DFT results

Crystal; Symmetry; Method; Result
full-Heusler Pd2TiSn; -; DFT (r2SCAN); unit cell volume (Z = 4) 264.3 Å³
AuCuHgSnS4; No. 82; MACE-MPA-0 (machine-learned potential); conventional cell volume (Z = 2) 372.9 Å³
SmPtIn; No. 189; DFT-PBE; unit-cell volume (9 atoms) 206.0 Å³
ZrW2SSe5; No. 8; GFN1-xTB (tight binding); "conventional cell volume 367.0 Å³; number of atoms in the cell 18; volume per atom 20.39 Å³"
YSc2Zr; C2/m; DFT (r2SCAN); unit cell volume (Z = 4) 426.2 Å³
SnPb2Se2Te; No. 164; SevenNet-l3i5 (machine-learned potential); "cell volume V (6 atoms) 185.3 Å³; volume per atom 30.89 Å³"
PrPtPdGa; No. 186; DFT-PBEsol; volume of the conventional unit cell (8 atoms) 151.6 Å³
InGa3AlP5; No. 44; DFT (r2SCAN); "unit-cell volume 427.0 Å³; number of atoms in the cell 20"
TiMoGe; No. 59; DFT (r2SCAN); "unit cell volume 95.21 Å³; number of formula units Z 2"
TaNb3Mo3Al; No. 146; DFT (r2SCAN); "unit cell volume (hexagonal axes) 402.8 Å³; number of atoms in the cell 24"
MgF2·4H2O; C2/m; r²SCAN+D3; "cell volume 271.5 Å³; number of atoms in the cell 30"
Cs2N3Br; No. 127; PBEsol+D3(BJ); "unit cell volume 304.5 Å³; number of formula units Z 2; volume per atom 25.38 Å³"
Sr3Pd2Au3; No. 189; DFT (r2SCAN); "unit-cell volume (Z = 1) 195.7 Å³; volume per atom 24.46 Å³"
cotunnite-type MgH2; -; DFT (r2SCAN); "cell volume V (12 atoms) 96.86 Å³; volume per atom 8.072 Å³"
Na5MgSnSb; P-6m2; r²SCAN+rVV10; unit-cell volume (8 atoms) 223.0 Å³
SrCoAs2; P4/nmm; DFT (r2SCAN); "volume of the conventional unit cell 168.0 Å³; number of atoms in the cell 8"
C12H23Al2NO; P-1; r²SCAN+rVV10; "unit cell volume (Z = 2) 704.3 Å³; volume per atom 9.030 Å³"
Mg2CuAu5; Pbam; DFT (r2SCAN); "unit cell volume (Z = 2) 265.1 Å³; volume per atom 16.57 Å³"
MgCd2ZnTe4; No. 82; DFT-PBEsol; "conventional cell volume (16 atoms) 516.5 Å³; volume per atom 32.28 Å³"
antifluorite Be2C; -; DFT-PBEsol; "cell volume 80.07 Å³; number of formula units Z 4"
AuCuSb2O2Se2; No. 115; DFT-PBEsol; "volume of the conventional unit cell 134.1 Å³; number of formula units Z 1; volume per atom 16.77 Å³"
Nb3CrC4; No. 221; SevenNet-0 (machine-learned potential); unit cell volume (Z = 1) 87.81 Å³
calcite-type ZnCO3; -; DFT-PBEsol; "unit cell volume (hexagonal axes, 30 atoms) 280.5 Å³; volume per atom 9.349 Å³"
Ce8Sb2S15; No. 110; DFT-PBEsol; cell volume (Z = 8) 4574 Å³